Simulation summary

r²SCAN gives intermetallic YNi₂Ga in P6₃/mmc (remark: metallic, and in good metals electrons carry most of the heat) an electronic thermal conductivity by Wiedemann Franz at 300 K of 49 W/(m K), a bulk over shear modulus of 2.21, a longitudinal sound speed of 4.81 km/s, a transverse sound speed of 2.56 km/s, a mean sound speed of 2.86 km/s, a Debye temperature of 336 K and a minimum lattice thermal conductivity of 0.86 W/(m K).
r²SCAN gives VSiAs in P4/nmm (remark: metallic, and in good metals electrons carry most of the heat) an electronic thermal conductivity by Wiedemann Franz at 300 K of 26 W/(m K), a bulk over shear modulus of 1.28, a longitudinal sound speed of 7.34 km/s, a transverse sound speed of 4.54 km/s, a mean sound speed of 5.00 km/s, a Debye temperature of 615 K and a minimum lattice thermal conductivity of 1.6 W/(m K).